Simulation summary

Task: estimate the r²SCAN result for Zn2GeTe4 (I-42m, #121).
Answer: NLO coefficient d_powder 137 pm/V, max. d_SHG (all polarizations parallel) 187 pm/V and Miller's delta 0.219 pm/V

Task: estimate the r2SCAN+rVV10 result for PdAlTe2 (R3m, #160).
Answer: absorption cross section per unit volume of a small sphere in water from 400 to 700 nm 11 μm²/μm³ and absorption cross section per unit volume of a small sphere in water from 700 to 1350 nm 13 μm²/μm³